r2SCAN run on Sc2CS (R-3m, no. 166) finished: states at the Fermi level per eV per atom of its element (Sc 3d) = 0.032, states at the Fermi level per eV per atom of its element (C 2p) = 0.024, states at the Fermi level per eV per atom of its element (S 3p) = 0.019
r2SCAN run on ZrRhZn4 (F-43m, no. 216) finished: states at the Fermi level per eV per atom of its element (Zr 4d) = 3.17, states at the Fermi level per eV per atom of its element (Rh 4d) = 1.26, states at the Fermi level per eV per atom of its element (Zn 3d) = 0.031